La4Ag2MgGa (space group R-3m) / BEEF-vdW / unit cell volume (hexagonal axes, 24 atoms): 699.6 Å³
PbSc3C (space group Pm-3m, #221) / GGA-PBE / cell volume (5 atoms): 94.80 Å³
Fe2Ti3Sb2 (space group R3m, #160) / r²SCAN / unit cell volume (hexagonal axes): 339.8 Å³ / number of atoms in the cell: 21
In4GeO8 (space group C2/m, #12) / r²SCAN / volume of the unit cell (26 atoms): 344.9 Å³ / volume per atom: 13.27 Å³
Al2GaPd2 (space group P-3m1, #164) / DFT-LDA / unit cell volume (Z = 1): 77.46 Å³
In2GaAs3 (space group P3m1, #156) / optB88-vdW / unit cell volume: 168.3 Å³ / number of atoms in the cell: 6 / volume per atom: 28.06 Å³
Nb5Ti2 (space group C2/m, #12) / HSE / volume of the unit cell (Z = 2): 246.2 Å³
Ga2ScLa (space group Cmmm, #65) / GGA-PBEsol (remark: doubtful: it relaxed to a cell whose proportions differ from the given one's by over 8%) / volume of the unit cell (Z = 2): 173.0 Å³ / volume per atom: 21.62 Å³